First-principles data

Task: estimate the DFT (r2SCAN) result for Hf2NiZnN (hafnium nickel zinc nitride) (space group P4/nmm, no. 129).
Answer: spectral width of the hyperbolic regime 0.12 eV and average interband ε₂ between 800 and 2500 nm 30

Task: estimate the DFT (r2SCAN) result for Zr2VNi intermetallic (space group P4/mmm, no. 123).
Answer: spectral width of the hyperbolic regime 0.00 eV and average interband ε₂ between 800 and 2500 nm 40

Task: estimate the DFT (r2SCAN) result for Mg2Cu3Ga2 intermetallic (space group C2/m, no. 12).
Answer: spectral width of the hyperbolic regime 0.00 eV and average interband ε₂ between 800 and 2500 nm 40

Q: What does DFT (r2SCAN) give for Sc4HfN5 (scandium hafnium nitride) (space group Immm, no. 71)?
A: The spectral width of the hyperbolic regime is 0.00 eV and the average interband ε₂ between 800 and 2500 nm is 0.95.

Q: What does DFT (r2SCAN) give for Ca2Au6In3 (space group Cmmm)?
A: The spectral width of the hyperbolic regime is 0.00 eV and the average interband ε₂ between 800 and 2500 nm is 43.

Task: estimate the DFT (r2SCAN) result for Ba2Pt7Al12 intermetallic (space group P-6, no. 174).
Answer: spectral width of the hyperbolic regime 0.00 eV and average interband ε₂ between 800 and 2500 nm 38

Q: What does DFT (r2SCAN) give for Ti3Nb intermetallic (space group P63/mmc, no. 194)?
A: The spectral width of the hyperbolic regime is 0.00 eV and the average interband ε₂ between 800 and 2500 nm is 41.

Task: estimate the DFT (r2SCAN) result for NiPtGa2 (space group C2/m).
Answer: spectral width of the hyperbolic regime 0.00 eV and average interband ε₂ between 800 and 2500 nm 32

Q: What does DFT (r2SCAN) give for Mg5Ag intermetallic (space group Cm, no. 8)?
A: The spectral width of the hyperbolic regime is 0.00 eV and the average interband ε₂ between 800 and 2500 nm is 54.

Q: What does DFT (r2SCAN) give for Ca2Au2Sn intermetallic (space group Immm, no. 71)?
A: The spectral width of the hyperbolic regime is 0.00 eV and the average interband ε₂ between 800 and 2500 nm is 38.

Task: estimate the DFT (r2SCAN) result for Sc2RhIrGa4 intermetallic (space group Amm2, no. 38).
Answer: spectral width of the hyperbolic regime 0.00 eV and average interband ε₂ between 800 and 2500 nm 29

Task: estimate the r²SCAN+rVV10 result for La2YSe4 (space group Cmcm).
Answer: spectral width of the hyperbolic regime 0.25 eV and average interband ε₂ between 800 and 2500 nm 4.8

Q: What does DFT (r2SCAN) give for VWMo intermetallic (space group Amm2, no. 38)?
A: The spectral width of the hyperbolic regime is 0.00 eV and the average interband ε₂ between 800 and 2500 nm is 45.

Task: estimate the DFT (r2SCAN) result for ScZr2Sn (space group P4/mmm).
Answer: spectral width of the hyperbolic regime 0.00 eV and average interband ε₂ between 800 and 2500 nm 47

Task: estimate the DFT (r2SCAN) result for Ca2Cu4Zn3Al intermetallic (space group P-4m2, no. 115).
Answer: spectral width of the hyperbolic regime 0.00 eV and average interband ε₂ between 800 and 2500 nm 45

Q: What does DFT (r2SCAN) give for TaNi9Si2 (tantalum nickel silicide) (space group P4/mmm, no. 123)?
A: The spectral width of the hyperbolic regime is 0.00 eV and the average interband ε₂ between 800 and 2500 nm is 48.

Q: What does DFT (r2SCAN) give for CaPd2In7 intermetallic (space group I4/mmm, no. 139)?
A: The spectral width of the hyperbolic regime is 0.00 eV and the average interband ε₂ between 800 and 2500 nm is 46.

Q: What does DFT (r2SCAN) give for YScGa3 intermetallic (space group Cmcm, no. 63)?
A: The spectral width of the hyperbolic regime is 0.00 eV and the average interband ε₂ between 800 and 2500 nm is 29.

Q: What does DFT (r2SCAN) give for Y5Rh2Ag intermetallic (space group I4/mcm, no. 140)?
A: The spectral width of the hyperbolic regime is 0.00 eV and the average interband ε₂ between 800 and 2500 nm is 42.

Q: What does r²SCAN+rVV10 give for BaSrPtAl intermetallic (space group R3m, no. 160)?
A: The spectral width of the hyperbolic regime is 0.00 eV and the average interband ε₂ between 800 and 2500 nm is 31.

Q: What does DFT (r2SCAN) give for BaLa2Ag2In2 intermetallic (space group R-3m, no. 166)?
A: The spectral width of the hyperbolic regime is 0.00 eV and the average interband ε₂ between 800 and 2500 nm is 24.

Q: What does DFT (r2SCAN) give for NbRh2Al3 intermetallic (space group P4/mmm, no. 123)?
A: The spectral width of the hyperbolic regime is 0.00 eV and the average interband ε₂ between 800 and 2500 nm is 32.

Q: What does DFT (r2SCAN) give for CaMgPd intermetallic (space group P-62m, no. 189)?
A: The spectral width of the hyperbolic regime is 0.00 eV and the average interband ε₂ between 800 and 2500 nm is 44.

Q: What does DFT (r2SCAN) give for Pt2PdGe (platinum palladium germanide) (space group Fmmm, no. 69)?
A: The spectral width of the hyperbolic regime is 0.00 eV and the average interband ε₂ between 800 and 2500 nm is 40.